[DFT (r2SCAN)] Cu5Au6Al (#10): electrons per atom (filled shells, Cu 3d) = 9.8, band centre from the Fermi level (filled shells, Cu 3d) = -2.55 eV, electrons per atom (filled shells, Au 5d) = 9.7, band centre from the Fermi level (filled shells, Au 5d) = -5.05 eV, electrons per atom (filled shells, Al 3p) = 2.7, band centre from the Fermi level (filled shells, Al 3p) = -4.54 eV
[DFT (r2SCAN)] CePt2AlSi (#129): electrons per atom (filled shells, Ce 5d) = 2.2, band centre from the Fermi level (filled shells, Ce 5d) = -2.76 eV, electrons per atom (filled shells, Ce 4f) = 1.1, band centre from the Fermi level (filled shells, Ce 4f) = -0.43 eV, electrons per atom (filled shells, Pt 5d) = 8.9, band centre from the Fermi level (filled shells, Pt 5d) = -4.08 eV
[DFT (r2SCAN)] LiUO2(PO4) (#2): electrons per atom (filled shells, O 2p) = 4.8, band centre from the valence band top (filled shells, O 2p) = -2.56 eV
[DFT (r2SCAN)] Rb2ZrCl2F4 (#12): electrons per atom (filled shells, F 2p) = 5.6, band centre from the valence band top (filled shells, F 2p) = -2.19 eV
[DFT (r2SCAN)] TlAg4F7 (#2): electrons per atom (filled shells, Tl 6s) = 0.6, band centre from the valence band top (filled shells, Tl 6s) = -6.88 eV, electrons per atom (filled shells, Tl 6p) = 0.5, band centre from the valence band top (filled shells, Tl 6p) = -4.75 eV, electrons per atom (filled shells, Ag 4d) = 9.9, band centre from the valence band top (filled shells, Ag 4d) = -1.49 eV
[DFT (r2SCAN)] Pd4Pt4Al (I4/mmm): electrons per atom (filled shells, Pd 4d) = 9.3, band centre from the Fermi level (filled shells, Pd 4d) = -2.96 eV, electrons per atom (filled shells, Pt 5d) = 9.0, band centre from the Fermi level (filled shells, Pt 5d) = -3.16 eV, electrons per atom (filled shells, Al 3p) = 2.0, band centre from the Fermi level (filled shells, Al 3p) = -4.25 eV
[r2SCAN+U] K4LiPu3O8 (#12): electrons per atom (filled shells, K 3p) = 5.9, band centre from the Fermi level (filled shells, K 3p) = -15.02 eV, electrons per atom (filled shells, Pu 6d) = 1.4, band centre from the Fermi level (filled shells, Pu 6d) = -4.60 eV, electrons per atom (filled shells, Pu 5f) = 4.9, band centre from the Fermi level (filled shells, Pu 5f) = -2.18 eV
[DFT (r2SCAN)] MgNi2In (#194): electrons per atom (filled shells, Ni 3d) = 9.0, band centre from the Fermi level (filled shells, Ni 3d) = -1.58 eV, electrons per atom (filled shells, In 5s) = 1.4, band centre from the Fermi level (filled shells, In 5s) = -6.21 eV, electrons per atom (filled shells, In 5p) = 2.8, band centre from the Fermi level (filled shells, In 5p) = -3.14 eV
[DFT (r2SCAN)] MoPdP2 (#194): electrons per atom (filled shells, Mo 4d) = 5.4, band centre from the Fermi level (filled shells, Mo 4d) = -3.60 eV, electrons per atom (filled shells, Pd 4d) = 9.1, band centre from the Fermi level (filled shells, Pd 4d) = -4.28 eV, electrons per atom (filled shells, P 3p) = 3.5, band centre from the Fermi level (filled shells, P 3p) = -4.71 eV
[DFT (r2SCAN)] Zr5Pd (#123): electrons per atom (filled shells, Zr 4d) = 3.1, band centre from the Fermi level (filled shells, Zr 4d) = -1.47 eV, electrons per atom (filled shells, Pd 4d) = 9.2, band centre from the Fermi level (filled shells, Pd 4d) = -3.85 eV
[DFT (r2SCAN)] ZnRhF5 (C2/c): electrons per atom (filled shells, Zn 3d) = 9.9, band centre from the valence band top (filled shells, Zn 3d) = -4.86 eV, electrons per atom (filled shells, Rh 4d) = 7.0, band centre from the valence band top (filled shells, Rh 4d) = -2.03 eV, electrons per atom (filled shells, F 2p) = 5.6, band centre from the valence band top (filled shells, F 2p) = -4.60 eV
[DFT (r2SCAN)] Sc4Ni3Ga16 (#123): electrons per atom (filled shells, Ga 4p) = 2.2, band centre from the Fermi level (filled shells, Ga 4p) = -4.20 eV
[DFT (r2SCAN)] HgHfGeO5 (#15): electrons per atom (filled shells, Ge 4p) = 1.0, band centre from the valence band top (filled shells, Ge 4p) = -3.89 eV, electrons per atom (filled shells, O 2p) = 5.0, band centre from the valence band top (filled shells, O 2p) = -2.24 eV
[DFT (r2SCAN)] RhPt9In2 (#123): electrons per atom (filled shells, In 5p) = 2.1, band centre from the Fermi level (filled shells, In 5p) = -4.87 eV
[DFT (r2SCAN)] Zr5Ru6In (#71): electrons per atom (filled shells, In 5p) = 2.2, band centre from the Fermi level (filled shells, In 5p) = -3.27 eV
[r2SCAN+U] Rb2Ni(SeO4)2·6H2O (P21/c): electrons per atom (filled shells, Rb 4p) = 6.0, band centre from the valence band top (filled shells, Rb 4p) = -8.45 eV, electrons per atom (filled shells, Ni 3d) = 8.2, band centre from the valence band top (filled shells, Ni 3d) = -1.74 eV, electrons per atom (filled shells, H 1s) = 0.4, band centre from the valence band top (filled shells, H 1s) = -6.95 eV
[r2SCAN+U] Ba2NdMoO6 (#12): electrons per atom (filled shells, Ba 5p) = 5.9, band centre from the valence band top (filled shells, Ba 5p) = -12.39 eV, electrons per atom (filled shells, Nd 5d) = 1.3, band centre from the valence band top (filled shells, Nd 5d) = -3.78 eV, electrons per atom (filled shells, Mo 4d) = 3.4, band centre from the valence band top (filled shells, Mo 4d) = -4.77 eV
[r2SCAN+rVV10] Cs4Ru2OCl10 (#61): electrons per atom (filled shells, Cl 3p) = 5.5, band centre from the valence band top (filled shells, Cl 3p) = -2.22 eV
[r2SCAN+rVV10] Bi3InS6 (R3m): electrons per atom (filled shells, Bi 6s) = 2.0, band centre from the valence band top (filled shells, Bi 6s) = -10.11 eV, electrons per atom (filled shells, Bi 6p) = 2.2, electrons per atom (filled shells, In 5s) = 1.0, band centre from the valence band top (filled shells, In 5s) = -5.93 eV, electrons per atom (filled shells, In 5p) = 1.5
[r2SCAN+rVV10] KHf2Te4 (C2/m): electrons per atom (filled shells, K 3p) = 6.0, band centre from the Fermi level (filled shells, K 3p) = -15.44 eV, electrons per atom (filled shells, Hf 5d) = 2.9, electrons per atom (filled shells, Te 5s) = 1.8, band centre from the Fermi level (filled shells, Te 5s) = -11.83 eV, electrons per atom (filled shells, Te 5p) = 4.5
[r2SCAN+rVV10] Ba2RhPtN (#123): electrons per atom (filled shells, Ba 5p) = 6.0, band centre from the Fermi level (filled shells, Ba 5p) = -12.98 eV, electrons per atom (filled shells, Rh 4d) = 8.0, band centre from the Fermi level (filled shells, Rh 4d) = -2.43 eV, electrons per atom (filled shells, Pt 5d) = 9.5, band centre from the Fermi level (filled shells, Pt 5d) = -1.59 eV
[DFT (r2SCAN)] ScHfZr4 (Immm): electrons per atom (filled shells, Sc 3d) = 1.7, band centre from the Fermi level (filled shells, Sc 3d) = -1.23 eV, electrons per atom (filled shells, Hf 5d) = 2.8, band centre from the Fermi level (filled shells, Hf 5d) = -1.43 eV, electrons per atom (filled shells, Zr 4d) = 3.3, band centre from the Fermi level (filled shells, Zr 4d) = -1.28 eV
[DFT (r2SCAN)] Mo2Ni6Rh (#12): electrons per atom (filled shells, Mo 4d) = 5.3, band centre from the Fermi level (filled shells, Mo 4d) = -3.44 eV, electrons per atom (filled shells, Ni 3d) = 8.8, band centre from the Fermi level (filled shells, Ni 3d) = -2.14 eV, electrons per atom (filled shells, Rh 4d) = 8.3, band centre from the Fermi level (filled shells, Rh 4d) = -3.42 eV
[r2SCAN+U+rVV10] Ga2TiF6 (#12): electrons per atom (filled shells, Ga 4s) = 1.8, band centre from the valence band top (filled shells, Ga 4s) = -1.61 eV, electrons per atom (filled shells, Ga 4p) = 0.5, band centre from the valence band top (filled shells, Ga 4p) = -3.71 eV, electrons per atom (filled shells, Ti 3d) = 1.7, band centre from the valence band top (filled shells, Ti 3d) = -5.47 eV